{"compound": "GeHgNa₂S₄", "space_group": "I4̄2m, No. 121", "method": "HSE06", "unit cell volume (16 atoms) [Å³]": 404.4}
{"compound": "CuY", "space_group": "Pm-3m", "method": "PBEsol", "unit cell volume [Å³]": 40.27, "number of atoms in the cell": 2}
{"compound": "Ba3SrS6", "space_group": "Imm2", "method": "PET-OMat-S+D3(BJ) (machine-learned potential)", "unit cell volume [Å³]": 547.3, "number of formula units Z": 2, "volume per atom [Å³]": 27.37}
{"compound": "YIr3P", "space_group": "P4/nmm", "method": "r²SCAN", "volume of the conventional unit cell [Å³]": 166.6, "number of atoms in the cell": 10}
{"compound": "In₃Pt₂", "space_group": "P3̄m1, No. 164", "method": "AM05", "unit cell volume (5 atoms) [Å³]": 99.48}
{"compound": "scheelite O₄SmV", "method": "r²SCAN", "unit cell volume (Z = 4) [Å³]": 298.1}
{"compound": "Os₂Re₂YZr", "space_group": "P3m1, No. 156", "method": "r²SCAN", "volume of the unit cell [Å³]": 211.4, "number of formula units Z": 2}
{"compound": "Ge₄MoNi₂Zr", "space_group": "P4mm, No. 99", "method": "r²SCAN", "unit-cell volume [Å³]": 120.9, "number of atoms in the cell": 8}
{"compound": "CdHg3ZnS5", "space_group": "R3m", "method": "MS1", "unit cell volume (hexagonal axes) [Å³]": 744.0, "number of formula units Z": 3}
{"compound": "SrAg2BiSb", "space_group": "P4/nmm", "method": "r2SCAN+rVV10", "volume of the unit cell [Å³]": 267.5, "number of formula units Z": 2}
{"compound": "CsF₆KPb", "space_group": "P3m1, No. 156", "method": "HSE06", "volume of the unit cell [Å³]": 172.6, "number of atoms in the cell": 9, "volume per atom [Å³]": 19.18}
{"compound": "Hg₂STe", "space_group": "P4̄m2, No. 115", "method": "r2SCAN+rVV10", "unit cell volume [Å³]": 120.9, "number of formula units Z": 1}
{"compound": "SrCaZr2O6", "space_group": "P4/mmm", "method": "PBE", "volume of the unit cell [Å³]": 143.4, "number of atoms in the cell": 10}
{"compound": "CsCl-type YZn", "method": "PBEsol", "volume of the unit cell (2 atoms) [Å³]": 43.61, "volume per atom [Å³]": 21.81}
{"compound": "InLiSiTe₄", "space_group": "I4̄, No. 82", "method": "r2SCAN+rVV10", "cell volume (14 atoms) [Å³]": 464.7}
{"compound": "Ga₃Ge₂RuSc₃", "space_group": "P6̄2m, No. 189", "method": "PBEsol", "volume of the conventional unit cell [Å³]": 153.0, "number of atoms in the cell": 9}
{"compound": "AlCuNiRh", "space_group": "Pmm2, No. 25", "method": "MACE-MPA-0 (machine-learned potential)", "unit cell volume (4 atoms) [Å³]": 50.67, "volume per atom [Å³]": 12.67}
{"compound": "Al₃Ga₂Li₃Pd", "space_group": "P6̄2m, No. 189", "method": "r²SCAN", "unit cell volume [Å³]": 138.2, "number of formula units Z": 1, "volume per atom [Å³]": 15.36}
{"compound": "ordered CsCaAs₀.₅Sb₀.₅", "space_group": "P4mm, No. 99", "method": "PBEsol+D3(BJ)", "cell volume V (6 atoms) [Å³]": 218.7}
{"compound": "CuMn₂Rh", "space_group": "Pmm2, No. 25", "method": "r²SCAN", "unit cell volume (Z = 1) [Å³]": 53.92}
{"compound": "Be₂Ir", "space_group": "Cmcm, No. 63", "method": "r²SCAN", "unit-cell volume [Å³]": 120.6, "number of atoms in the cell": 12}
{"compound": "SiSe2", "space_group": "I-42d", "method": "OFR2", "cell volume V (Z = 4) [Å³]": 307.2, "volume per atom [Å³]": 25.60}
{"compound": "Ga2BP3", "space_group": "P3m1", "method": "MS2", "unit cell volume [Å³]": 105.8, "number of atoms in the cell": 6}
{"compound": "In4(P2S6)3", "space_group": "P21/c", "method": "B3LYP", "remark": "it relaxed far from the starting structure", "unit cell volume [Å³]": 2331, "number of atoms in the cell": 56}